MgCd2Zn3S6 (space group P3m1)
functional: PET-MAD-S 1.6 (machine-learned potential)
lowest optical phonon at the zone centre (negative if imaginary): 29.79 cm⁻¹
mean lattice thermal conductivity at 300 K: 7.559 W/(m K)
lattice thermal conductivity across the c axis at 300 K: 8.418 W/(m K)
lattice thermal conductivity along the c axis at 300 K: 5.839 W/(m K)
mean lattice thermal conductivity at 300 K with a single isotope of each element: 7.879 W/(m K)

Zn6S4SeTe (space group No. 156)
functional: Stillinger-Weber (force field)
lowest optical phonon at the zone centre (negative if imaginary): 39.60 cm⁻¹

Hf2AgCu (space group No. 99)
functional: DFT (r2SCAN)
lowest optical phonon at the zone centre (negative if imaginary): 114.5 cm⁻¹

Fe3Si (space group Fm-3m), -2.4% uniaxial strain along [001]
functional: PET-OMat-S (machine-learned potential)
lowest optical phonon at the zone centre (negative if imaginary): 250.9 cm⁻¹